{"compound": "Cu3Zn2O5", "space_group": "C2", "method": "PET-OMat, harmonic, at constant volume, on a structure that the potential relaxed and DFT didn't", "harmonic heat capacity at 298 K by a learned potential [J/(mol K)]": 205}
{"compound": "gadolinium gallium oxide (Gd3GaO6)", "space_group": "No. 36", "method": "a learned potential, harmonic, at constant volume, without any electrons' part, on a structure that the potential relaxed and DFT didn't", "harmonic heat capacity at 298 K by a learned potential [J/(mol K)]": 200}